Computed values

When hexagonal Zr4BeB7(10-11) in P6/mmm is calculated with r²SCAN, the surface energy per unit area is 2.87 J/m^2. When Al4S4TeSe in Imm2 is calculated with GGA-PBEsol, the lowest zone-centre optic mode frequency (negative when imaginary) is 54.94 1/cm, the ⟨ε_∞⟩ is 5.399 and the direction-averaged n(0) is 2.324. When Zn3Pb4S3Se4 in R3m is calculated with r²SCAN (remark: doubtful: it includes the strain energy of another functional's geometry), the formation energy from the elements is -0.57 eV atom⁻¹. We ran HSE on orthorhombic Zn3Se2Te in Imm2 (+1.5% biaxial strain in the (001) plane) and found that its calculated minimum direct energy gap is 2.070 eV. When La8Rh5Ag in I-4 is calculated with r²SCAN, the formation energy from the elements is -0.66 eV atom⁻¹. We ran r²SCAN on CrCoSi in Pnma and found that its m_e* is 4.00 m_e. We ran r²SCAN on monoclinic K3Na2RhF9 in C2/m and found that its energy above the hull (EAH) is 39 meV/atom, its cohesive energy is 3.82 eV atom⁻¹ and its ρ_calc is 3.17 g/cc. When hexagonal HfAgGa in P-6m2 is calculated with SevenNet-0 (machine-learned potential), the mean atomic volume is 18.3 Å3/atom. When the Te 3d5/2 photoelectron line of cubic Cd3ZnTe4 in P-43m is calculated with HSE, the binding energy with respect to the top of the valence band is 568.89 eV. When TlCuPaTe3 in Cmcm is calculated with HSE, the calculated E_g is 1.76 eV. We ran r2SCAN+rVV10 with HSE06 band edges on the P2_1/c Pb2O3(100)/Pnma Sb2S3(100) heterointerface and found that its valence band offset ΔE_v (positive if lower in Sb2S3) is -1.30 eV and its conduction band offset ΔE_c (positive if lower in Sb2S3) is -1.10 eV. We ran r²SCAN on tetragonal Hf3Cu5 in P4/mmm and found that its formation energy from the elements is -0.13 eV atom⁻¹.